the study of adsorption in BEEF-vdW (on RPBE's structures) run on ZrIr in Cmcm, (010) surface, slab: large finished: BEEF-vdW ensemble uncertainty in the H adsorption energy = 0.07 eV
the study of adsorption in BEEF-vdW (on RPBE's structures) run on scandium platinum germanide ScPtGe in Pnma, (101) surface plane finished: BEEF-vdW ensemble uncertainty in the H adsorption energy = 0.23 eV, BEEF-vdW ensemble uncertainty in the S adsorption energy = 0.29 eV, BEEF-vdW ensemble uncertainty in the adsorption energy difference between H and S = 0.16 eV